Simulation summary

- orthorhombic Ba₃Y₂NpO₉ [No. 71]: r2SCAN+U average Bader volume of Ba 24.6 Å3, average Bader volume of Y 11.9 Å3, average Bader volume of Np 13.6 Å3, average Bader volume of O 15.1 Å3
- cubic Nb₃MoMn₈Sn₄ [No. 221]: DFT-r2SCAN mass density 8.12 g cm⁻³, energy relative to competing phases 44 meV atom⁻¹, cohesive energy of the solid 4.05 eV per atom, density of states at the Fermi level 0.36 per eV per atom
- monoclinic Mo₄O₁₁ [No. 7]: r2SCAN+U calculated band gap 0.8 eV
- rhombohedral AlB [No. 160]: DFT-r2SCAN resistivity × MFP, worst axis 10.7 ×10⁻¹⁶ Ω m²